Computed values

α-CdCrO4, electrons | HSE06 + SOC | maximum power factor per unit relaxation time (PF/τ) at 300 K 11 ×10¹⁰ W/(m K² s) | maximum power factor per unit relaxation time (PF/τ) at 600 K 27 ×10¹⁰ W/(m K² s) | maximum power factor per unit relaxation time (PF/τ) at 900 K 32 ×10¹⁰ W/(m K² s)
film of Fm-3m TaC(100) on P21/m NbSe3(10-1) | r²SCAN+rVV10 | ideal work of separation 0.754 J/m^2 | smallest cross-interface atomic separation 2.64 Å | contact potential across the interface -1.10 eV
Pb2S3 (R-3m) | r²SCAN+rVV10 | mean density of states in a window of roughly ±0.2 eV centred on E_F 0.461 states/eV per atom
β-MoB (Cmcm), T/K = 600 | DFT (r2SCAN) | ω at 50% κ_ph accumulation (100 nm grains) 164 cm-1 | ω at 90% κ_ph accumulation (100 nm grains) 214 cm-1
film of P-3m1 Nd2O2S(0001) on P63/mmc WS2(0001) | r²SCAN+rVV10 | ideal work of separation 0.41 J/m^2 | smallest cross-interface atomic separation 2.91 Å | interfacial dipole shift -0.02 eV
La2Cu2In (P4/mbm), (201) surface, ending in Cu over La | DFT (r2SCAN) | directionally averaged tensile surface stress 1.0 N/m
BaTa6O16 (Amm2), S substituting for O (site 4 of 10), 1 in 32 | hybrid DFT (HSE06) | unit cell dimension a 3.870 Å | b 10.57 Å | cell length c 15.21 Å | average of the 2 shortest interatomic distances from the doping site 2.353 Å | ΔV/V (per-atom volumes) 3.399 %
Na2SbBr5 (C2) | hybrid DFT (HSE06) | calculated E_g (direct) 2.03 eV | calculated band gap in the presence of spin-orbit coupling 1.92 eV | calculated E_g^dir (with SOC) 1.97 eV
LiTiAl6 (P4/mmm) | r²SCAN+rVV10 | work of adhesion to Cu(001) (r2SCAN+rVV10) 3.28 J/m^2 | wetting ratio with the copper (001) surface calculated using r2SCAN with the rVV10 van der Waals correction 0.802
LaNiPdSn2 (P4/nmm) | DFT (r2SCAN) | average Bader volume of La 22.7 Å³ | average Bader volume of Ni 17.1 Å³ | average Bader volume of Pd 21.4 Å³ | average Bader volume of Sn 22.8 Å³
MgSeO4 (Pnma), electrons | HSE06 + SOC | 600 K Seebeck coefficient when doped to 1e+18 carriers per cubic centimeter -501 μV K⁻¹ | 600 K Seebeck coefficient when doped to 1e+19 carriers per cubic centimeter -305 μV K⁻¹ | 600 K Seebeck coefficient when doped to 1e+20 carriers per cubic centimeter -129 μV K⁻¹
Hf2Pt2AlSb (Fdd2), neutral Sb-on-Al antisite, 24-atom cell, from the pure elements | DFT (r2SCAN) | energy of formation 2.12 eV